Computed values

Formula & Theory & Remark & Cahill minimum lattice thermal conductivity at 300 K [W/m·K] & High-T Cahill-Watson-Pohl minimum thermal conductivity [W/m·K] & Longitudinal acoustic velocity [km s⁻¹] & Transverse elastic wave velocity [km s⁻¹] \\
\hline
glassy hafnium aluminum oxynitride (Hf$_{0.51}$Al$_{0.49}$O$_{0.99}$N$_{0.51}$) & r²SCAN+rVV10 & a learned potential made the glass & 1.1 & 1.2 & 5.60 & 3.00 \\
glassy aluminum calcium silicon oxynitride (Al$_{0.54}$Ca$_{0.3}$Si$_{0.16}$O$_{0.745}$N$_{0.457}$) & r²SCAN+rVV10 & a learned potential made the glass & 1.3 & 1.6 & 7.49 & 4.08 \\
a-Al–Mg–La–O (29.4 at.% Al, 10.1 at.% Mg, 2.5 at.% La and 58 at.% O) & r²SCAN+rVV10 & a learned potential made the glass & 1.3 & 1.7 & 7.44 & 4.08 \\